Calculations on SnPbGe7Si (Cm) with r²SCAN yield a volume of the conventional unit cell of 504.7 Å³, a number of formula units Z of 2 and a volume per atom of 25.24 Å³.

With MS-B86bl, we obtain for titanium(IV) carbide (P-6m2) a unit cell volume (Z = 1) of 21.76 Å³.

Calculations on SiPtO4 (I41md) with r²SCAN yield a unit-cell volume of 224.6 Å³ and a number of atoms in the cell of 24.

Calculations on trisodium orthovanadate (I-42m) with r²SCAN yield a unit cell volume (Z = 2) of 235.5 Å³.

With PBEsol, we obtain for PTaO4 (Amm2) a unit cell volume (Z = 2) of 198.0 Å³.

Calculations on Ca4ZnO5 (R-3m) with r2SCAN+rVV10 yield a volume of the unit cell (hexagonal axes, Z = 3) of 381.9 Å³.

With r²SCAN, we obtain for sodium tetrathiophosphate (Pmn21) a conventional cell volume (Z = 2) of 409.6 Å³.

With PBE, we obtain for HfZrTaNb2N5 (Imm2) a volume of the conventional unit cell (Z = 2) of 224.7 Å³.